DFT results

1. vacancy-ordered double perovskite cesium hexachlorotechnetate(IV) in Fm-3m, cubic: r2SCAN+rVV10 largest atomic moment 2.07 μB, magnetisation 0.00 T, lead of parallel spins over the best other order -5 meV per magnetic atom
2. Hf2N3V in C2/m, monoclinic: DFT (r2SCAN) largest atomic moment 1.82 μB, magnetisation 0.35 T, size of the spin polarisation at Fermi level 95 %, lead of parallel spins over the best other order 53 meV per magnetic atom
3. CdCs4F12Ni3 in R-3m, rhombohedral: DFT (PBE) largest atomic moment 1.64 μB, magnetisation 0.00 T, lead of parallel spins over the best other order -3 meV per magnetic atom
4. manganous oxide in I-4m2, tetragonal: r2SCAN+rVV10 largest atomic moment 3.84 μB, magnetisation 0.00 T, lead of parallel spins over the best other order -292.9 meV per magnetic atom; vs expt.: MnO (rock-salt, Fm-3m): ordered moment 4.7 μB (for Mn)
5. TiMn2B4 in Immm: DFT (r2SCAN) largest atomic moment 2.35 μB, magnetisation 0.90 T, size of the spin polarisation at Fermi level 2 %, lead of parallel spins over the best other order 24 meV per magnetic atom
6. MnNSeU in P4/nmm, tetragonal: r2SCAN+rVV10 largest atomic moment 3.66 μB
7. Ag2Cl4Mn in Cmmm, orthorhombic: HSE06+D3 largest atomic moment 4.51 μB, magnetisation 0.00 T, lead of parallel spins over the best other order -1 meV per magnetic atom
8. EuAuIn2 in Cmcm: DFT (r2SCAN) largest atomic moment 6.85 μB, magnetisation 0.84 T, size of the spin polarisation at Fermi level 24 %, lead of parallel spins over the best other order 3 meV per magnetic atom